First-principles data

BaMnGe in P4/nmm
functional: vdW-DF-cx
net magnetic moment: 0.00 μB/formula unit

Al2CuIr in P4/mmm, no. 123
functional: r2SCAN+rVV10
net magnetic moment: 0.00 μB/formula unit